[SCAN+rVV10] Cd3Hg3S2Te4 (space group P3m1, No. 156): volume of the conventional unit cell (Z = 1) = 372.7 Å³
[GFN1-xTB (tight binding)] CGe2Si5 (space group Pmm2): volume of the conventional unit cell (8 atoms) = 153.7 Å³
[r²SCAN] Sc4AlN5 (space group I4/mmm, No. 139): volume of the conventional unit cell = 218.6 Å³, number of formula units Z = 2, volume per atom = 10.93 Å³
[GGA-PBEsol] Pb4ZnS3Se2 (space group I4mm, No. 107): volume of the conventional unit cell = 502.8 Å³, number of atoms in the cell = 20
[r²SCAN-L] GaAlNSb (space group P3m1): volume of the conventional unit cell (Z = 2) = 146.3 Å³
[PET-MAD-S 1.6 (machine-learned potential)] Al7P4Sb3 (space group R3, No. 146): volume of the conventional unit cell (hexagonal axes) = 1007 Å³, number of formula units Z = 3, volume per atom = 23.98 Å³
[SCAN] Ca2SbI (space group P3m1): volume of the conventional unit cell (Z = 1) = 155.8 Å³
[PET-OMAD-S (machine-learned potential)] fluorite-type SiO2 (space group Fm-3m): volume of the conventional unit cell (Z = 4) = 93.95 Å³, volume per atom = 7.829 Å³
[GGA-PBE] Sc2Co (space group I4/mcm): volume of the conventional unit cell = 223.6 Å³, number of atoms in the cell = 12
[GGA-PBE] PtCoAl4 (space group I422, No. 97): volume of the conventional unit cell = 183.4 Å³, number of atoms in the cell = 12, volume per atom = 15.28 Å³
[r²SCAN+U] K2Cu4O(SO4)4 (space group P-421c, No. 114): volume of the conventional unit cell = 850.0 Å³, number of atoms in the cell = 54, volume per atom = 15.74 Å³
[PET-MAD-S 1.6 (machine-learned potential)] CuSe (space group P63mc): volume of the conventional unit cell (Z = 2) = 80.33 Å³
[r²SCAN] LiSiON (space group Pca21): volume of the conventional unit cell = 156.3 Å³, number of atoms in the cell = 16, volume per atom = 9.770 Å³
[GGA-PBEsol] Au2Sn (space group I4/mmm): volume of the conventional unit cell = 116.3 Å³, number of formula units Z = 2
[r²SCAN+rVV10] SrCu2GeS4 (space group I-42m, No. 121): volume of the conventional unit cell (Z = 2) = 320.5 Å³
[AM05] Au3Ni2In (space group P-6m2, No. 187): volume of the conventional unit cell (Z = 1) = 92.41 Å³, volume per atom = 15.40 Å³
[r²SCAN] V2CuSi2 (space group Immm, No. 71): volume of the conventional unit cell (Z = 2) = 129.8 Å³, volume per atom = 12.98 Å³
[r²SCAN+rVV10] Ca6As2Se3 (space group C2/m, No. 12): volume of the conventional unit cell = 640.2 Å³, number of formula units Z = 2, volume per atom = 29.10 Å³
[r²SCAN] Pr2Ni2In (space group P4/mbm): volume of the conventional unit cell (10 atoms) = 220.0 Å³, volume per atom = 22.00 Å³
[PET-OMat-S (machine-learned potential)] SnPSe (space group Immm): volume of the conventional unit cell (Z = 4) = 347.7 Å³
[DFT-LDA] MnPd9Au2 (space group P4/mmm): volume of the conventional unit cell (12 atoms) = 174.0 Å³
[DFT-LDA] Zn2Cd3S2Te3 (space group Imm2, No. 44): volume of the conventional unit cell = 535.3 Å³, number of formula units Z = 2, volume per atom = 26.77 Å³
[r²SCAN] Hf2N2Po (space group P21/m): volume of the conventional unit cell (10 atoms) = 187.2 Å³
[r²SCAN] Dy3Hg5Tl (space group P63/mcm, No. 193): volume of the conventional unit cell (Z = 2) = 434.0 Å³
[PET-OMat-S (machine-learned potential)] Sr2TiMoO6 (space group I4/m, No. 87): volume of the conventional unit cell = 255.0 Å³, number of formula units Z = 2
[r²SCAN+rVV10] Mg4SnGe11Se24 (space group R3, No. 146): volume of the conventional unit cell (hexagonal axes) = 2894 Å³, number of formula units Z = 3, volume per atom = 24.12 Å³
[PET-OMat-S (machine-learned potential)] TiCo2Hg (space group Fm-3m): volume of the conventional unit cell = 224.0 Å³, number of atoms in the cell = 16
[GGA-PBE] MgZr2Nb (space group Fm-3m, No. 225): volume of the conventional unit cell (16 atoms) = 334.2 Å³, volume per atom = 20.89 Å³
[rev-vdW-DF2] Mg2Sb2O5 (space group P-3m1, No. 164): volume of the conventional unit cell = 118.2 Å³, number of atoms in the cell = 9
[r²SCAN] In5GaN6 (space group P31m, No. 157): volume of the conventional unit cell (Z = 1) = 177.6 Å³
[DFT-LDA] B2AsP (space group P-4m2, No. 115): volume of the conventional unit cell = 49.13 Å³, number of atoms in the cell = 4
[r²SCAN] PtCd3 (space group P4/mmm, No. 123): volume of the conventional unit cell = 74.04 Å³, number of formula units Z = 1